1. rock-salt ZrC (Fm3̄m): PBEsol cell volume V 101.7 Å³, number of formula units Z 4, volume per atom 12.71 Å³
2. Na4HgP2 (R-3m): PBEsol unit cell volume (hexagonal axes) 543.2 Å³, number of formula units Z 3
3. CeHgV2O8 (I-4m2): r2SCAN conventional cell volume (Z = 2) 329.8 Å³, volume per atom 13.74 Å³
4. AgTeSe (P-3m1): r2SCAN+rVV10 unit cell volume 140.9 Å³, number of formula units Z 2
5. NbTaIn₂O₈ (P2): r2SCAN unit-cell volume (12 atoms) 145.7 Å³, volume per atom 12.14 Å³
6. Al3GaSbAs3 (R3m): r2SCAN unit-cell volume (hexagonal axes, 24 atoms) 585.7 Å³
7. Mn₂Y₂O₇ (Fd3̄m): r2SCAN+U unit cell volume (88 atoms) 974.2 Å³, volume per atom 11.07 Å³
8. K₄H₂S (I4₁/amd): r2SCAN+rVV10 unit cell volume (28 atoms) 768.0 Å³
9. Ni₂SiO₄ (Fd3̄m): r2SCAN cell volume V 520.0 Å³, number of formula units Z 8
10. Sr2CuTl2O6 (Cmce): PBEsol unit cell volume 630.8 Å³, number of formula units Z 4, volume per atom 14.34 Å³
11. ZnNi4O5 (C2/m): r2SCAN+U volume of the unit cell (20 atoms) 185.2 Å³
12. MgP₄O₁₁ (Cmce): r2SCAN unit cell volume (Z = 8) 1714 Å³, volume per atom 13.39 Å³